* NdP5 (100) surface (P21/m), Nd-terminated, with 3 P beneath, from the bulk band edges: HSE06 hybrid DFT (remark: 4f levels left out) surface ionisation energy 4.14 eV
* MgLuCu3Ag (R3m), on the lattice of MgScCu3Ag: WC DOS near EF (about ±0.2 eV) 0.492 states/eV per atom
* Ba3BiSb (P21/c): r²SCAN+rVV10 atomic volume 45.1 Å^3/atom
* Mg2Zn3S5 (Imm2), F_S (next to 3 Mg and 1 Zn), 1 in 15: DFT (PBEsol) total magnetization of the cell 0.958 μB, largest on-site spin moment 0.127 μB